Crystal & Symmetry & Functional & Remark & Result \\
\hline
MnZnCd2In3 & No. 12 & PBEsol & another spin order may be lower & net magnetic moment 3.32 μB per formula unit \\
TaCo2Ga & No. 225 & PBEsol & - & magnetic moment 1.96 μB/formula unit \\
AlIrO4 & Cmmm & r2SCAN & - & net moment per formula unit 0.00 μB \\
Cd2SnGeP4 & I-4 & HSE06 & - & magnetic moment 0.00 μB/formula unit \\
LaSc3 & No. 194 & PBE & - & M_tot 0.00 μB per formula unit \\
Ca3Sn2Te4 & R-3m & r2SCAN & - & magnetic moment 0.00 μB/formula unit \\
Gd3Mg3CuAl2 & No. 189 & r2SCAN & - & magnetic moment per formula unit 0.00 μB \\
Sb4TeSe5 & No. 4 & r2SCAN+rVV10 & - & magnetic moment 0.00 μB per formula unit \\
BaBiPo2Te & No. 129 & rev-vdW-DF2 & - & M_tot 0.00 μB per formula unit \\
RhPt & No. 141 & r2SCAN & - & total magnetic moment 0.00 μB per formula unit \\
TiCoNiAl3 & I4/mmm & r2SCAN & another spin order may be lower & magnetic moment 1.16 μB per formula unit \\
Cu2Sb-type manganese aluminum germanide & No. 129 & PBEsol & - & net magnetic moment 1.82 μB per formula unit \\